DFT results

CsMg2In2Cl7 [R32] / r2SCAN+rVV10 / VBM-referenced center of mass of the occupied Cl 3p partial DOS: -2.49 eV